Computed values

compound & space group & method & remark & result \\
\hline
IrSn$_2$Te & P$\bar{3}$m1, #164 & r2SCAN+rVV10 & - & unit-cell volume 198.9 Å³; number of atoms in the cell 8 \\
Ba$_4$Ti$_3$O$_{10}$ & I4/mmm, #139 & r2SCAN & - & unit-cell volume (34 atoms) 470.6 Å³ \\
Pd$_4$Ge & Cmmm, #65 & r2SCAN & - & volume of the conventional unit cell 158.0 Å³; number of atoms in the cell 10 \\
B$_2$AsSb & R3m, #160 & PBEsol & - & cell volume V (hexagonal axes, 12 atoms) 188.1 Å³ \\
Ta$_4$CuNi$_2$ & Cmmm, #65 & HSEsol & - & volume of the unit cell 202.1 Å³; number of atoms in the cell 14; volume per atom 14.43 Å³ \\
Ba & Im-3m & PBE & - & unit cell volume 127.0 Å³; number of atoms in the cell 2 \\
Mn$_3$Al$_2$Ge & Cmmm, #65 & r2SCAN & - & cell volume V 166.6 Å³; number of atoms in the cell 12 \\
Hf$_8$Hg$_3$B$_4$Bi$_5$ & P$\bar{6}$m2, #187 & r2SCAN+rVV10 & - & unit-cell volume 430.2 Å³; number of formula units Z 1; volume per atom 21.51 Å³ \\
EuAu$_5$Ga & I$\bar{4}$m2, #119 & r2SCAN & - & cell volume V 273.0 Å³; number of formula units Z 2; volume per atom 19.50 Å³ \\
Cd$_4$Zn$_7$CoMo$_{12}$O$_{48}$ & P1, #1 & r2SCAN+U & - & cell volume V 2691 Å³; number of atoms in the cell 72 \\
LaBiI$_2$F & P$\bar{3}$m1, #164 & r2SCAN & - & volume of the unit cell (20 atoms) 687.6 Å³ \\
Lu$_2$FeB$_2$C$_2$ & Ibam, #72 & PBE & - & volume of the conventional unit cell 372.1 Å³; number of formula units Z 4; volume per atom 13.29 Å³ \\
SnHgZn$_2$S$_4$ & I$\bar{4}$2m, #121 & r2SCAN & - & cell volume (16 atoms) 386.1 Å³; volume per atom 24.13 Å³ \\
Sr$_3$La$_2$Al$_2$O$_7$(O$_2$)$_2$ & I4/mmm, #139 & r2SCAN & - & volume of the unit cell (Z = 2) 463.7 Å³ \\
WRu4Al3 & Pmmm & MS1 & - & unit cell volume (Z = 1) 109.8 Å³ \\
SrAs2O6 & P-31m & PBEsol & - & cell volume 113.1 Å³; number of formula units Z 1 \\
ordered Si$_{0.5}$Sn$_{0.5}$ & I$\bar{4}$, #82 & PBEsol & - & cell volume V 530.6 Å³; number of atoms in the cell 20 \\
MgMnSi & P4/nmm, #129 & rVV10 & not the ground state & volume of the conventional unit cell (Z = 2) 93.38 Å³ \\
In2GaN3 & P3m1 & PBEsol & - & unit-cell volume 169.3 Å³; number of atoms in the cell 12 \\
infinite-layer LaNiO$_2$ & - & r2SCAN & doubtful & volume of the unit cell (Z = 1) 52.52 Å³ \\
WMoP2Cl2 & P-6m2 & PBE+D3(BJ) & - & volume of the conventional unit cell 102.1 Å³; number of atoms in the cell 6; volume per atom 17.02 Å³ \\
Ir5Zn2GaB2 & P4/mbm & r2SCAN & - & unit cell volume (20 atoms) 253.2 Å³; volume per atom 12.66 Å³ \\
Cd$_2$SeTe & R3m, #160 & MACE-MPA-0 (machine-learned potential) & - & volume of the conventional unit cell (hexagonal axes) 400.8 Å³; number of formula units Z 3; volume per atom 33.40 Å³ \\
W$_3$Mo$_3$PtAg & Pmmm, #47 & PET-MAD-S 1.6 (machine-learned potential) & - & unit cell volume 125.1 Å³; number of atoms in the cell 8 \\
Cu$_3$Fe$_3$Sc$_5$CrO$_{15}$ & P31m, #157 & r2SCAN+U & - & unit-cell volume 318.6 Å³; number of atoms in the cell 27 \\
NiCu$_3$In$_2$ & P$\bar{3}$m1, #164 & r2SCAN & - & conventional cell volume 86.04 Å³; number of atoms in the cell 6; volume per atom 14.34 Å³ \\
B$_4$P$_2$AsSb & P3m1, #156 & PET-OMat-S (machine-learned potential) & - & cell volume (Z = 1) 111.6 Å³; volume per atom 13.95 Å³ \\
TlAgBiBr$_6$ & P$\bar{3}$1c, #163 & r2SCAN+rVV10 & - & conventional cell volume 587.5 Å³; number of formula units Z 2 \\
Al4AsP3 & Pmm2 & PBEsol & - & unit cell volume (8 atoms) 168.2 Å³ \\
orthorhombic antiperovskite Ca$_3$SiO & Pnma, #62 & r2SCAN & - & conventional cell volume 415.2 Å³; number of atoms in the cell 20 \\
WNbS$_2$Te$_2$ & P$\bar{6}$m2, #187 & PBE+D3(BJ) & - & unit cell volume (Z = 1) 124.1 Å³ \\
GeAsS$_3$F & C2/m, #12 & r2SCAN+rVV10 & - & conventional cell volume (Z = 8) 1089 Å³ \\